{"compound": "BiZn2VO6", "space_group": "Pnma", "method": "r2SCAN+rVV10", "maximum M2 (longitudinal acoustic mode) [10⁻¹⁵ s³/kg]": 11.26, "maximum Brillouin figure of merit n⁷p²/(ρv) [10⁻⁹ m² s/kg]": 452, "dn_avg/dP [10⁻³ per GPa]": 7.54, "maximum stress-optic coefficient [per TPa]": 8.90}